| crystal | space group | functional | remark | result |
|---|---|---|---|---|
| Rb3ZnCl5 | I4/mcm | PET-OMat-S (machine-learned potential) | - | cell volume (36 atoms) 1171 Å³; volume per atom 32.51 Å³ |
| Hg6Ti2VS6 | R-3 | DFT-r2SCAN | - | volume of the unit cell (hexagonal axes) 1022 Å³; number of atoms in the cell 45 |
| WMnAs | P4/nmm | PET-OMat-S (machine-learned potential) | not the ground state | volume of the unit cell (6 atoms) 95.06 Å³; volume per atom 15.84 Å³ |
| Hf3Te2Se | R32 | DFT-PBEsol | - | unit cell volume (hexagonal axes) 385.1 Å³; number of formula units Z 3; volume per atom 21.39 Å³ |